First-principles data

1. Na2Ag3Cd in R-3m: r²SCAN E above hull 0.0 meV/atom, crystal binding energy relative to isolated atoms 2.08 eV atom⁻¹, density of states at the Fermi level 0.27 per eV per atom, Sommerfeld constant without mass enhancement 3.72 mJ/(mol K²), calculated density 6.21 g/cc
2. Zn$_{3}$MnSc$_{4}$ in P4/mmm: r²SCAN E above hull 22 meV/atom, crystal binding energy relative to isolated atoms 3.28 eV atom⁻¹, density of states at the Fermi level 0.92 per eV per atom, Sommerfeld constant without mass enhancement 17.28 mJ/(mol K²), calculated density 4.78 g/cc
3. BaBiO$_{4}$B in C2/m: r²SCAN lattice vibrational entropy at 50 K 23.1 J/(mol K), lattice vibrational entropy at 100 K 62.3 J/(mol K), lattice vibrational entropy at 200 K 126.0 J/(mol K), lattice vibrational entropy at 298 K 173.6 J/(mol K), lattice vibrational entropy at 600 K 273.0 J/(mol K), lattice vibrational entropy at 1000 K 355.6 J/(mol K)
4. ZnAg$_{2}$GeTe$_{4}$ in I$\bar{4}$: r2SCAN+rVV10 lattice vibrational entropy at 50 K 76.0 J/(mol K), lattice vibrational entropy at 100 K 164.8 J/(mol K), lattice vibrational entropy at 200 K 284.8 J/(mol K), lattice vibrational entropy at 298 K 360.8 J/(mol K), lattice vibrational entropy at 600 K 497.6 J/(mol K), lattice vibrational entropy at 1000 K 599.2 J/(mol K)
5. MgCr2S4 in Fd-3m: r²SCAN constant-volume heat capacity at 50 K 18.9 J/(mol K), constant-volume heat capacity at 100 K 68.6 J/(mol K), constant-volume heat capacity at 200 K 130.2 J/(mol K), constant-volume heat capacity at 298 K 151.9 J/(mol K), constant-volume heat capacity at 600 K 168.7 J/(mol K), constant-volume heat capacity at 1000 K 172.2 J/(mol K)
6. Ca3RhC4 in C2/m: r²SCAN E above hull 24 meV/atom, crystal binding energy relative to isolated atoms 5.56 eV atom⁻¹, density of states at the Fermi level 0.20 per eV per atom, Sommerfeld constant without mass enhancement 3.68 mJ/(mol K²), calculated density 3.51 g/cc
7. Mn$_{3}$YBa$_{4}$O$_{12}$ in R$\bar{3}$m: r2SCAN+U lattice vibrational entropy at 50 K 46 J/(mol K), lattice vibrational entropy at 100 K 144 J/(mol K), lattice vibrational entropy at 200 K 328 J/(mol K), lattice vibrational entropy at 298 K 478 J/(mol K), lattice vibrational entropy at 600 K 788 J/(mol K), lattice vibrational entropy at 1000 K 1032 J/(mol K)
8. InScY$_{2}$S$_{6}$ in R3: r²SCAN constant-volume heat capacity at 50 K 59 J/(mol K), constant-volume heat capacity at 100 K 139 J/(mol K), constant-volume heat capacity at 200 K 208 J/(mol K), constant-volume heat capacity at 298 K 229 J/(mol K), constant-volume heat capacity at 600 K 244 J/(mol K), constant-volume heat capacity at 1000 K 248 J/(mol K)